Computed values

According to r²SCAN, neutral v_In in RuIn3 (P42/mnm, tetragonal) (site 4c at 0 0.5 0, In-rich) has an E_f of 2.51 eV.

According to GGA-PBEsol, neutral H_i in IrB (P63/mmc, hexagonal) (32-atom cell, Ir-rich) has an E_f of 1.75 eV.